Computed values

compound; space group; functional; result
perovskite Ti3AlC; -; PBEsol; conventional cell volume (Z = 1) 71.02 Å³
Sc2Tc3Si; R-3m; r2SCAN; "conventional cell volume (hexagonal axes) 293.4 Å³; number of formula units Z 3; volume per atom 16.30 Å³"
VIrSi; F-43m; r2SCAN; "conventional cell volume (12 atoms) 186.4 Å³; volume per atom 15.53 Å³"
MgZn2O3; P3m1; SevenNet-l3i5 (machine-learned potential); "conventional cell volume 148.2 Å³; number of atoms in the cell 12; volume per atom 12.35 Å³"
TaMoSi2; R-3m; PET-MAD-S 1.6 (machine-learned potential); "conventional cell volume (hexagonal axes, 12 atoms) 193.9 Å³; volume per atom 16.16 Å³"
Sc5Te2; Cmcm; r2SCAN; "conventional cell volume (Z = 4) 646.0 Å³; volume per atom 23.07 Å³"
W4S4Te3Se; Cm; r2SCAN+D3(BJ); "conventional cell volume (24 atoms) 501.2 Å³; volume per atom 20.89 Å³"
TiV3In2C2; P3m1; PBEsol; "conventional cell volume (8 atoms) 106.7 Å³; volume per atom 13.33 Å³"
ThTaN2; Pnma; r2SCAN; "conventional cell volume 220.6 Å³; number of formula units Z 4; volume per atom 13.79 Å³"
TmPt2; Fd-3m; r2SCAN; "conventional cell volume 436.3 Å³; number of formula units Z 8"
IrCS4; P2_1/c; SevenNet-l3i5 (machine-learned potential); "conventional cell volume 226.1 Å³; number of formula units Z 2"
Ba2AlV2F11; P3_2; r2SCAN+U; "conventional cell volume 668.2 Å³; number of formula units Z 3"